Computed values

InAu2La8 [C2/m] was studied in DFT (r2SCAN), where its La 5d partial density of states at the Fermi level per eV per La atom equals 0.83, its La 4f partial density of states at the Fermi level per eV per La atom equals 0.094, its Au 5d partial density of states at the Fermi level per eV per Au atom equals 0.073, its In 5s partial density of states at the Fermi level per eV per In atom equals 0.022 and its In 5p partial density of states at the Fermi level per eV per In atom equals 0.38.
Sc3CoAg [Fmmm] was studied in DFT (r2SCAN), where its Sc 3d partial density of states at the Fermi level per eV per Sc atom equals 0.69, its Co 3d partial density of states at the Fermi level per eV per Co atom equals 0.22 and its Ag 4d partial density of states at the Fermi level per eV per Ag atom equals 0.059.
Pt2SrGe2 [I4/mmm] was studied in DFT (r2SCAN), where its Sr 4d partial density of states at the Fermi level per eV per Sr atom equals 0.42, its Pt 5d partial density of states at the Fermi level per eV per Pt atom equals 0.36, its Ge 4s partial density of states at the Fermi level per eV per Ge atom equals 0.053 and its Ge 4p partial density of states at the Fermi level per eV per Ge atom equals 0.44.
Ag3MgBa2 [Fmmm] was studied in DFT (r2SCAN), where its Ba 5d partial density of states at the Fermi level per eV per Ba atom equals 1.06 and its Ag 4d partial density of states at the Fermi level per eV per Ag atom equals 0.030.
Zn2NiSc [F-43m] was studied in DFT (r2SCAN), where its Sc 3d partial density of states at the Fermi level per eV per Sc atom equals 1.03, its Ni 3d partial density of states at the Fermi level per eV per Ni atom equals 0.60 and its Zn 3d partial density of states at the Fermi level per eV per Zn atom equals 0.014.
La6GeAs2Se3 [C2/m] was studied in r2SCAN+rVV10, where its Se 4p partial density of states at the Fermi level per eV per Se atom equals 0.051.
RhPd3As2 [Ibam] was studied in DFT (r2SCAN), where its Rh 4d partial density of states at the Fermi level per eV per Rh atom equals 0.53, its Pd 4d partial density of states at the Fermi level per eV per Pd atom equals 0.27, its As 4s partial density of states at the Fermi level per eV per As atom equals 0.064 and its As 4p partial density of states at the Fermi level per eV per As atom equals 0.40.
Within r2SCAN+rVV10, Bi2InLa [P4/mmm] is found to have a La 5d partial density of states at the Fermi level per eV per La atom of 0.45, a La 4f partial density of states at the Fermi level per eV per La atom of 0.20, an In 5s partial density of states at the Fermi level per eV per In atom of 0.13, an In 5p partial density of states at the Fermi level per eV per In atom of 0.30, a Bi 6s partial density of states at the Fermi level per eV per Bi atom of 0.028 and a Bi 6p partial density of states at the Fermi level per eV per Bi atom of 0.46.
V2Ni6Rh [C2/m] was studied in DFT (r2SCAN), where its V 3d partial density of states at the Fermi level per eV per V atom equals 0.95, its Ni 3d partial density of states at the Fermi level per eV per Ni atom equals 0.88 and its Rh 4d partial density of states at the Fermi level per eV per Rh atom equals 0.86.
In3Ag3Ba [Pmmn] was studied in DFT (r2SCAN), where its Ba 5d partial density of states at the Fermi level per eV per Ba atom equals 0.46, its Ag 4d partial density of states at the Fermi level per eV per Ag atom equals 0.047, its In 5s partial density of states at the Fermi level per eV per In atom equals 0.063 and its In 5p partial density of states at the Fermi level per eV per In atom equals 0.46.
Within DFT (r2SCAN), VNb3Ta4 [P4/mmm] is found to have a Ta 5d partial density of states at the Fermi level per eV per Ta atom of 0.96, a Nb 4d partial density of states at the Fermi level per eV per Nb atom of 1.07 and a V 3d partial density of states at the Fermi level per eV per V atom of 1.02.
AlPdSr [P4/nmm] was studied in DFT (r2SCAN), where its Sr 4d partial density of states at the Fermi level per eV per Sr atom equals 0.64, its Pd 4d partial density of states at the Fermi level per eV per Pd atom equals 0.20 and its Al 3p partial density of states at the Fermi level per eV per Al atom equals 0.62.